Computed values

PBE+D3(BJ) run on α-V2O5 (Pmmn) finished: cell volume = 180.1 Å³, number of formula units Z = 2
rev-vdW-DF2 run on GeSeTe (C2/m) finished: cell volume = 326.3 Å³, number of atoms in the cell = 12
PBEsol run on Mn2HfMg3N6 (C2/m) (remark: not the ground state) finished: cell volume (Z = 2) = 232.4 Å³
HSE06+D3 run on C16H12Te2 (P21/c) finished: cell volume = 1479 Å³, number of formula units Z = 4, volume per atom = 12.33 Å³
r2SCAN run on AlN (F-43m) finished: cell volume (Z = 4) = 83.32 Å³
r2SCAN run on Ti2TaMo2 (R-3m) finished: cell volume (hexagonal axes) = 246.3 Å³, number of atoms in the cell = 15
r2SCAN+rVV10 run on Sb4Se3S3 (Pmc21) finished: cell volume = 518.2 Å³, number of formula units Z = 2
LAK run on vacancy-ordered double perovskite Rb2TeBr6 finished: cell volume = 1271 Å³, number of atoms in the cell = 36
r2SCAN run on MnCr3Zr2 (C2/m) finished: cell volume = 199.3 Å³, number of formula units Z = 2
WC run on GeSiO4 (Cmmm) finished: cell volume = 104.4 Å³, number of atoms in the cell = 12
HSE06 run on TlCs2As (P21/m) finished: cell volume (Z = 2) = 340.2 Å³, volume per atom = 42.52 Å³
SevenNet-0 (machine-learned potential) run on Hf2SrSnO6 (P4/mmm) finished: cell volume (Z = 1) = 142.2 Å³, volume per atom = 14.22 Å³